First-principles data

Q: What does PBEsol+DMFT give for Sn₄Fe (No. 124)?
A: The coefficient of the T-linear term in the electronic heat capacity is 6.775 mJ/(mol K²).

Task: estimate the PBEsol+DMFT result for PdAlO2 (R-3m).
Answer: coefficient of the T-linear term in the electronic heat capacity 1.380 mJ/(mol K²)

Task: estimate the r²SCAN result for NbTi₂N₃ (No. 139).
Answer: lowest ω_opt(Γ) (< 0 if imaginary) 135.4 1/cm, mean linear thermal expansivity at 300 K 7.903 10⁻⁶/K, thermodynamic Grüneisen parameter γth at 300 K 2.221, constant-pressure heat capacity (Cp) at 300 K 118.80 J/(mol K) and entropy at 298.15 K 115.20 J/(mol K)

Task: estimate the GGA-PBEsol result for PtO (P42/mmc).
Answer: lowest ω_opt(Γ) (< 0 if imaginary) 135.6 1/cm, mean linear thermal expansivity at 300 K 4.718 10⁻⁶/K, linear thermal expansivity normal to the c-axis at 300 K 3.428 10⁻⁶/K, CTE ∥ c at 300 K 7.297 10⁻⁶/K, thermodynamic Grüneisen parameter γth at 300 K 1.191 and constant-pressure heat capacity (Cp) at 300 K 38.00 J/(mol K)

Q: What does PBEsol+DMFT give for PtMoSe₄ (No. 187)?
A: The coefficient of the T-linear term in the electronic heat capacity is 9.132 mJ/(mol K²).

Task: estimate the PBEsol+DMFT result for WRh4 (I4/mmm).
Answer: coefficient of the T-linear term in the electronic heat capacity 13.645 mJ/(mol K²)

Q: What does r²SCAN+rVV10 give for NH₃ (No. 198)?
A: The phonon contribution to the entropy (T = 50 K) is 3.6 J/(mol K), the phonon contribution to the entropy (T = 100 K) is 13.2 J/(mol K), the phonon contribution to the entropy (T = 200 K) is 32.0 J/(mol K), the phonon contribution to the entropy (T = 298 K) is 47.2 J/(mol K), the phonon contribution to the entropy (T = 600 K) is 82.0 J/(mol K) and the phonon contribution to the entropy (T = 1000 K) is 114.8 J/(mol K).

Task: estimate the r²SCAN+rVV10 result for a-In₀.₇₄Si₀.₁₈Sn₀.₀₈Ox (remark: a learned potential made the glass).
Answer: vibrational entropy at 300 K 2.49 k_B per atom and energy of zero-point motion 69.6 meV per atom

Q: What does PBEsol+DMFT give for AlCr₄Mo (No. 216)?
A: The coefficient of the T-linear term in the electronic heat capacity is 10.764 mJ/(mol K²).

Q: What does r²SCAN give for ScPtGaSi (Cmc21)?
A: The energy above the hull (EAH) is 56 meV per atom, the cohesive energy of the solid is 5.22 eV/atom, the density of states at the Fermi energy is 0.26 per eV per atom, the bare linear specific-heat coefficient γb is 2.48 mJ/(mol K²), the mass density is 8.68 g/cm³ and the formation energy per atom including spin-orbit coupling is -0.910 eV/atom.

Q: What does PBEsol+DMFT give for Ag₂Zn₂FeHf (No. 115) (2/2 SL)?
A: The coefficient of the T-linear term in the electronic heat capacity is 29.124 mJ/(mol K²).

Q: What does r²SCAN give for Mn2PtAl (I-4m2)?
A: The energy above the hull (EAH) is 4 meV per atom, the cohesive energy of the solid is 4.56 eV/atom, the density of states at the Fermi energy is 0.44 per eV per atom, the bare linear specific-heat coefficient γb is 4.16 mJ/(mol K²), the mass density is 9.61 g/cm³ and the formation energy per atom including spin-orbit coupling is -0.619 eV/atom.